Computed values

According to r2SCAN, scandium digermanide (ScGe2) in #63 has a maximum distance from Ge to its first-shell neighbors of 3.073 angstrom.